Crystal  Space group  System  Functional  Transition level above valence band (0/-1) [eV]  Transition level below conduction band (0/-1) [eV]
AgCu<sub>2</sub>NbSe<sub>4</sub>  P-42m  N on the Se site (N<sub>Se</sub>)  DD-RSH-CAM  1.07  1.40